## GaIn3Sb4 (P-4m2, No. 115)
r2SCAN results
unit cell volume (8 atoms): 268.7 Å³
volume per atom: 33.59 Å³

## Pb6Mg4Se4TeS5 (Pm)
PET-MAD-S 1.6 (machine-learned potential) results
unit cell volume: 503.3 Å³
number of formula units Z: 1
volume per atom: 25.17 Å³

## CuSe8Tl5 (P-42m, No. 111)
PBE results
unit cell volume: 430.4 Å³
number of atoms in the cell: 14

## niobium arsenide (NbAs) (I41md, No. 109)
LDA results
unit cell volume (8 atoms): 134.4 Å³

## NaSc2BiO6 (R3)
HSE06 results
unit cell volume (hexagonal axes): 380.4 Å³
number of formula units Z: 3

## Hf4O16Si2TiW (P-4m2, No. 115)
PET-OMat-S (machine-learned potential) results
unit cell volume: 286.6 Å³
number of atoms in the cell: 24

## Zr2N2S (P-3m1)
PET-MAD-S 1.6 (machine-learned potential) results
unit cell volume (Z = 1): 72.83 Å³

## P2Pd2Ra (P4/nmm, No. 129)
r2SCAN results
unit cell volume (Z = 2): 217.6 Å³

## double perovskite CoIrO6Sr2 (I4/m, No. 87)
PBE results
unit cell volume: 247.5 Å³
number of formula units Z: 2
volume per atom: 12.37 Å³

## Ge4Sn (I41/a, No. 88)
r2SCAN results
unit cell volume: 503.2 Å³
number of atoms in the cell: 20

## molybdenum(VI) oxide (MoO3) (P-421m, No. 113)
PBEsol results
unit cell volume: 224.0 Å³
number of atoms in the cell: 16

## K2O7Se2 (C2/c, No. 15)
HSE06+D3 results
unit cell volume: 705.8 Å³
number of atoms in the cell: 44

## NiAs-type AuSn
PBEsol results
unit cell volume (4 atoms): 90.22 Å³

## Cs2F6KRu (Fm-3m, No. 225)
r2SCAN results
unit cell volume: 752.8 Å³
number of atoms in the cell: 40

## BiBrPo (P3m1, No. 156)
PET-MAD-S 1.6+D3(BJ) (machine-learned potential) results
unit cell volume (3 atoms): 105.8 Å³
volume per atom: 35.26 Å³

## Ag3SnTe3 (R-3)
r2SCAN+rVV10 results
unit cell volume (hexagonal axes): 1130 Å³
number of atoms in the cell: 42

## SrH2PbO2BrCl (Cm)
PET-OMat-S (machine-learned potential) results
unit cell volume (16 atoms): 313.7 Å³

## Au2Ga2O4Si (P1, No. 1)
r2SCAN results
unit cell volume (72 atoms): 1023 Å³
volume per atom: 14.21 Å³

## beta-zinc molybdate
vdW-DF3-opt2 results
unit cell volume (12 atoms): 132.0 Å³

## Al4La2Si3Sn (Amm2, No. 38)
r2SCAN results
unit cell volume (20 atoms): 414.5 Å³

## C3Hf6N5 (P-3m1, No. 164)
r2SCAN results
unit cell volume (Z = 1): 166.3 Å³

## GeS4Ta (Imm2, No. 44)
r2SCAN+rVV10 results
unit cell volume: 3067 Å³
number of atoms in the cell: 144

## Sr2W3O8 (C2/m)
r2SCAN results
unit cell volume (Z = 2): 347.6 Å³

## copper manganite (CuMn2O4) (Imma, No. 74)
r2SCAN+U results
unit cell volume: 300.4 Å³
number of formula units Z: 4

## manganese monogermanide (MnGe) (P6/mmm, No. 191)
r2SCAN results
unit cell volume (Z = 3): 100.1 Å³

## Pd5PtSi2Sn (Pm, No. 6)
r2SCAN results
unit cell volume (9 atoms): 136.5 Å³

## AsBa4Cd2P3 (Cm, No. 8)
PET-OMat-S (machine-learned potential) results
unit cell volume: 639.1 Å³
number of formula units Z: 2

## Cs12C2Te5 (P-62m)
r2SCAN results
unit cell volume (Z = 1): 931.0 Å³

## silver aluminium sulfide (AgAlS2) (P3m1, No. 156)
PET-OMAD-S (machine-learned potential) results
unit cell volume: 71.49 Å³
number of formula units Z: 1
volume per atom: 17.87 Å³

## MoS2Se2W (Pm, No. 6)
r2SCAN+D3(BJ) results
unit cell volume: 231.3 Å³
number of formula units Z: 2

## CaFeSn3 (I4mm)
MACE-MPA-0 (machine-learned potential) results
unit cell volume: 247.1 Å³
number of atoms in the cell: 10

## Li14Mn2O9 (P-3, No. 147)
MACE-MPA-0+D3(BJ) (machine-learned potential) results
unit cell volume: 235.1 Å³
number of formula units Z: 1